Calculated properties

[PET-OMAD-S (machine-learned potential)] GaAl3Sb4 in I-42m: bulk modulus = 47 GPa
[r²SCAN] AgRu(SO4)2 in C2/m: bulk modulus = 53 GPa
[GGA-PBEsol] tetragonal Ta₅W₄Pt in P4/mmm, #123: bulk modulus = 263 GPa
[r²SCAN] rhombohedral La₂Pt₆ZnB in R3̄m, #166: bulk modulus = 151 GPa
[rVV10] C5H5Cl3GaN in P21/c: bulk modulus = 12 GPa
[r²SCAN] Sr2Ga7Sn in P-4m2: bulk modulus = 55 GPa
[r2SCAN+U] monoclinic Fe₄B₆O₁₃ in Cm, #8: bulk modulus = 68 GPa
[r²SCAN] orthorhombic Sc₅TiRh₆ in Cmmm, #65: bulk modulus = 156 GPa